compound & symmetry & functional & mean Bader effective charge Q_B of Ca [e] & mean Bader effective charge Q_B of La [e] & mean Bader effective charge Q_B of Cu [e] & mean Bader effective charge Q_B of Ga [e] \\
\hline
monoclinic intermetallic Ca₂LaCu₄Ga₂ & C2/m & DFT (r2SCAN) & 1.32 & 1.38 & -0.68 & -0.64 \\